We ran TM on tetragonal RhCo<sub>2</sub>Ni<sub>2</sub>Al<sub>5</sub> in P4/mmm (remark: doubtful: the cell isn't fully relaxed) and found that its cell volume is 118.0 Å³ and its number of formula units Z is 1.

We ran PET-OMat-S+D3(BJ) (machine-learned potential) on orthorhombic SiSe<sub>2</sub> in Ibam and found that its cell volume (12 atoms) is 324.9 Å³ and its volume per atom is 27.07 Å³.